r2SCAN+rVV10 run on amorphous 75.3SiO2-12.4ZrO2-9.3TiO2-3.1B2O3 (mol%) (remark: a learned potential made the glass) finished: density = 2.62 g/cm³
r2SCAN meta-GGA run on SrMg2IrGa in P4/mmm finished: magnetic moment = 0.1 μB per atom
r2SCAN+rVV10 run on GeS in Pmma finished: states at the Fermi level = 0.008 per eV per atom
r2SCAN+SOC run on lanthanum manganese platinum germanide LaMnPtGe2 in I-4m2 finished: density of states within about 0.4 eV of the Fermi level = 0.397 states/eV per atom, largest spin moment on one atom = 3.825 μB, largest orbital moment on one atom, in size = 0.021 μB
B3PW91 run on germanium disulphide in I-42d, indium at the germanium position, site fraction 1/16 finished: calculated widest gap near the Fermi level = 3.302 eV, largest spin moment on one atom = 0.088 μB; vs measured: undoped GeS2 (amorphous): optical gap = 3.07 eV (298 K, Tauc gap)
r2SCAN+rVV10 run on C7H7ClCuNO in P2_1/c finished: hole mass (along a) = 5.2 m_e
r2SCAN meta-GGA run on titanium tantalum carbide Ti4TaC5 in I4/m finished: volume = 10 Å³ per atom
r2SCAN meta-GGA run on intermetallic Pd2AgGa2 in P4/mbm finished: absorption of a small sphere in water (400 to 700 nm) = 18 μm²/μm³, absorption of a small sphere in water (700 to 1350 nm) = 8.0 μm²/μm³